compound & symmetry & theory & remark & result \\
\hline
Al$_{4}$NSb$_{3}$ & P$\bar{4}$m2 & MACE-MPA-0 (machine-learned potential) & doubtful: it relaxed to a cell whose proportions differ from the given one's by over 8% & unit-cell volume (8 atoms) 185.3 Å³; volume per atom 23.16 Å³ \\
AuC$_{4}$Cs$_{2}$Cu & P4/mmm & r2SCAN+D3(BJ) & - & unit cell volume (Z = 1) 227.2 Å³ \\
ordered Nb$_{0.75}$Ta$_{0.25}$W$_{1.5}$Mo$_{0.5}$ & Immm & hybrid DFT (HSE06) & - & volume of the unit cell 390.9 Å³; number of atoms in the cell 24; volume per atom 16.29 Å³ \\
Fe$_{2}$NbTe$_{3}$ & P2$_{1}$/m & r2SCAN+rVV10 & - & cell volume (12 atoms) 289.4 Å³; volume per atom 24.12 Å³ \\
TiMo5 & C2/m & DFT-PBEsol & - & conventional cell volume 183.2 Å³; number of formula units Z 2 \\
N$_{2}$Sc$_{7}$Sn$_{3}$ & Cmmm & DFT (r2SCAN) & - & conventional cell volume 446.6 Å³; number of formula units Z 2 \\
As$_{3}$In$_{6}$PSb$_{2}$ & Pmm2 & PET-MAD-S 1.6+D3(BJ) (machine-learned potential) & - & unit cell volume 354.2 Å³; number of formula units Z 1; volume per atom 29.52 Å³ \\
Al$_{3}$As$_{4}$Ga & Cm & DFT (r2SCAN) & - & volume of the conventional unit cell 365.8 Å³; number of formula units Z 2 \\